Task: estimate the LDA result for Cu2ZnGaTe4 (Fmm2, #42).
Answer: density of states within about 0.4 eV of the Fermi energy 0.420 states/eV per atom

Q: What does PET-OMat-S (machine-learned potential) give for neutral antisite Sb on the Rh sublattice in VRhSb (F-43m, #216) (24-atom cell, from the pure elements)?
A: The defect formation energy is 5.15 eV.

Task: estimate the HSE06 result for a random mixed crystal of MoSTe (P63/mmc, #194).
Answer: K-valley conduction band energy relative to the VBM 1.46 eV

Task: estimate the r²SCAN result for LaNi2B2C (I4/mmm, #139).
Answer: T_c assuming an effective Coulomb repulsion μ* of 0.10 0.22 K and T_c assuming an effective Coulomb repulsion μ* of 0.16 0.00 K

Task: estimate the r²SCAN result for Hf6Si2B (P-62m, #189).
Answer: Fermi-level density of states 0.44 per eV per atom

Task: estimate the r²SCAN result for GdBiO4 (C2/c, #15).
Answer: F_vib(50 K) 58 meV/atom, F_vib(100 K) 56 meV/atom, F_vib(200 K) 44 meV/atom, F_vib(298 K) 25 meV/atom, F_vib(600 K) -72 meV/atom and F_vib(1000 K) -257 meV/atom

Q: What does r2SCAN+rVV10 give for γ-PdCl2?
A: The chlorine electric field gradient (V_zz) is -19.9 ×10²¹ V/m², the η_Q(Cl) is 0.62, the Cl quadrupolar coupling magnitude is 39.2 MHz and the frequency of the uppermost Cl NQR line is 20.8 MHz.

Q: What does r²SCAN give for Mn3RhIr12 (P4/mmm)?
A: The G is 181 GPa, the E is 452 GPa, the Poisson's ratio is 0.25, the calculated density is 19.1 g cm⁻³, the bulk modulus of elasticity is 301 GPa and the A^U is 0.36.

Task: estimate the r2SCAN+U result for 6H-SrMnO3.
Answer: number of 3d electrons per manganese atom in filled states 4.8, band center ε_3d − E_VBM of occupied Mn states -4.07 eV, number of 2p electrons per oxygen atom in filled states 5.1 and band center ε_2p − E_VBM of occupied O states -2.49 eV

Task: estimate the r2SCAN with HSE06 band edges result for a C-on-N substitution in MgAl2SiN4 (I-42m, #121).
Answer: zero-phonon line (ZPL) for hole capture at q = -1 2.52 eV, lattice relaxation energy for hole capture by the -1 charge state 0.69 eV, ⟨ħω⟩ (h⁺ capture, initial q = -1) 81 meV, Huang–Rhys factor S (lower bound, hole capture, q = -1) 8.5, classical NMP hole-capture barrier (initial charge state -1) 1.22 eV and E_em (radiative h⁺ capture, initial charge -1) 1.83 eV

Task: estimate the r²SCAN result for TaNbNiP (P21/m, #11).
Answer: plasma frequency 3.47 eV, RMS Fermi velocity 3.70 ×10⁵ m/s, resistivity–mean free path product (ρλ) 16.0 ×10⁻¹⁶ Ω m², lowest plasma frequency ω_p 2.75 eV, ħω_p (max) 4.08 eV and figure of merit ρλ along the optimal transport axis 11.5 ×10⁻¹⁶ Ω m²

Task: estimate the r²SCAN result for kasolite (PbUSiO6·H2O).
Answer: bulk modulus divided by modulus of rigidity 1.98, longitudinal speed of sound 4.22 km s⁻¹, sound velocity v_T (shear mode) 2.32 km s⁻¹, mean sound speed 2.58 km s⁻¹, T_D 331 K and minimum lattice thermal conductivity κ_min 0.91 W/mK